Within r²SCAN, KBC4O8 (Cmcm, orthorhombic) is found to have a magnitude of CQ(B) of 0.484 MHz and a B NQR frequency ν_NQR (highest line) of 0.244 MHz. Within r²SCAN+rVV10, C14H15NO2S (P-1, triclinic) is found to have a magnitude of CQ(S) of 5.46 MHz and a S NQR frequency ν_NQR (highest line) of 2.80 MHz. Lu(IO3)F2 (C2, monoclinic) was studied in r²SCAN, where its magnitude of CQ(I) equals 958 MHz and its I NQR frequency ν_NQR (highest line) equals 287 MHz. C7H5Br2NS (P21/c, monoclinic) was studied in r²SCAN+rVV10, where its magnitude of CQ(S) equals 30.6 MHz and its S NQR frequency ν_NQR (highest line) equals 16.6 MHz. RbPbScCl6 (P-31c, trigonal) was studied in r²SCAN+rVV10, where its magnitude of CQ(Cl) equals 10.1 MHz and its Cl NQR frequency ν_NQR (highest line) equals 5.37 MHz. monoclinic LaTaO4 was studied in r²SCAN, where its magnitude of CQ(Ta) equals 823 MHz and its Ta NQR frequency ν_NQR (highest line) equals 171 MHz. Within r²SCAN, Zr6PdSb2 (P-62m) is found to have a magnitude of CQ(Sb) of 26.1 MHz and a Sb NQR frequency ν_NQR (highest line) of 7.83 MHz. Eu2Mg(BO3)2 (C2/m, monoclinic) was studied in r²SCAN, where its magnitude of CQ(Mg) equals 4.64 MHz, its Mg NQR frequency ν_NQR (highest line) equals 1.29 MHz, its electric field gradient Vzz at B equals 2.65 ×10²¹ V/m², its EFG asymmetry parameter η at the B site equals 0.06, its magnitude of CQ(B) equals 2.60 MHz and its B NQR frequency ν_NQR (highest line) equals 1.30 MHz. Within r²SCAN, SmEuCuS3 (Pnma, orthorhombic) is found to have a magnitude of CQ(Cu) of 5.24 MHz and a Cu NQR frequency ν_NQR (highest line) of 2.62 MHz. Within r²SCAN, GdCu2Ge2 (I4/mmm) is found to have a magnitude of CQ(Cu) of 5.41 MHz, a Cu NQR frequency ν_NQR (highest line) of 2.71 MHz, an electric field gradient Vzz at Ge of 6.15 ×10²¹ V/m², an EFG asymmetry parameter η at the Ge site of 0.02, a magnitude of CQ(Ge) of 29.1 MHz and a Ge NQR frequency ν_NQR (highest line) of 4.86 MHz. CsCdAlSb2 (Cmme, orthorhombic) was studied in r²SCAN+rVV10, where its magnitude of CQ(Sb) equals 149 MHz and its Sb NQR frequency ν_NQR (highest line) equals 44.5 MHz. Within r²SCAN+rVV10, KScSe4 (P4/nbm, tetragonal) is found to have a magnitude of CQ(Sc) of 6.37 MHz, a Sc NQR frequency ν_NQR (highest line) of 1.36 MHz, an electric field gradient Vzz at Se of 52.2 ×10²¹ V/m² and an EFG asymmetry parameter η at the Se site of 0.19. Within r²SCAN+rVV10, Rb2GdYTe4 (P-3m1, trigonal) is found to have a magnitude of CQ(Gd) of 14.8 MHz, a Gd NQR frequency ν_NQR (highest line) of 7.40 MHz, an electric field gradient Vzz at Y of 0.30 ×10²¹ V/m² and an EFG asymmetry parameter η at the Y site of 0.00. Within r²SCAN+rVV10, La6BiSe3S2 (C2/m, monoclinic) is found to have a magnitude of CQ(S) of 1.14 MHz and a S NQR frequency ν_NQR (highest line) of 0.571 MHz. Within r²SCAN+rVV10, BaCaNi3 (P3m1, trigonal) is found to have a magnitude of CQ(Ca) of 1.53 MHz and a Ca NQR frequency ν_NQR (highest line) of 0.329 MHz. Within r²SCAN, Hf2TiInC (P4/mmm, tetragonal) is found to have a magnitude of CQ(Ti) of 73.0 MHz, a Ti NQR frequency ν_NQR (highest line) of 15.6 MHz, an electric field gradient Vzz at In of -2.70 ×10²¹ V/m², an EFG asymmetry parameter η at the In site of 0.00, a magnitude of CQ(In) of 50.3 MHz and an In NQR frequency ν_NQR (highest line) of 8.39 MHz.